Calculated properties

At the r2SCAN+D3(BJ) level, Li2MgI4 in Cmmm shows a lowest optical phonon at the zone centre (negative if imaginary) of 53.84 cm⁻¹, a mean electronic relative permittivity of 3.893 and a long-wavelength refractive index (mean over directions) of 1.973.

According to r²SCAN, Y10PN in P2/m (+3% biaxial strain in the (001) plane, other dimensions held) has a lowest optical phonon at the zone centre (negative if imaginary) of 32.71 cm⁻¹.

According to r²SCAN, BNbO4 in F-43m has a lowest optical phonon at the zone centre (negative if imaginary) of -30.43 cm⁻¹, a mean electronic relative permittivity of 2.697, a long-wavelength refractive index (mean over directions) of 1.642 and a birefringence (extraordinary less ordinary index) of 0.000.

At the vdW-DF-cx level, 3R-MoS2 in R3m (at 4 GPa) shows a lowest optical phonon at the zone centre (negative if imaginary) of 296.0 cm⁻¹.

According to PET-OMat-S (machine-learned potential), Cu2CdSiS2Te2 in C2 ([001] axis strained uniaxially by +1%) has a lowest optical phonon at the zone centre (negative if imaginary) of 49.12 cm⁻¹.

According to SevenNet-l3i5 (machine-learned potential), PtIn2SnO6 in R3 has a lowest optical phonon at the zone centre (negative if imaginary) of 48.15 cm⁻¹.

At the HSE level, NbPt2 in Fd-3m shows a lowest optical phonon at the zone centre (negative if imaginary) of -69.03 cm⁻¹.

At the LDA level, Cu2ZrP2 in P-3m1 (lattice fixed to that of Cu2ZrAs2) shows a lowest optical phonon at the zone centre (negative if imaginary) of 87.49 cm⁻¹.